Simulation summary

Formula & Symmetry & Theory & Remark & Principal plasma energy ratio ħω_p,mid/ħω_p,max \\
\hline
Li2ZnGe3 & Pna21 & r²SCAN & only rough, in a semimetal & 0.80 \\
B20 cobalt monosilicide & - & r²SCAN & only rough, in a semimetal & 1 \\
tetragonal KNa2Zn2Sb4 & P4/nmm & r²SCAN & - & 1 \\